Computed values

[r²SCAN+rVV10 with HSE06 band edges] R-3 MgTiO3(10-14) on Pm-3m BaSnO3(110): valence offset (film less substrate) = -0.178 eV, conduction offset (film less substrate) = 2.50 eV
[r²SCAN+rVV10 with HSE06 band edges] ZnP₂(001) (P4₃2₁2)/Fe₂O₃(101̄1) (R3̄c) heterojunction: valence offset (film less substrate) = 1.74 eV, conduction offset (film less substrate) = 0.42 eV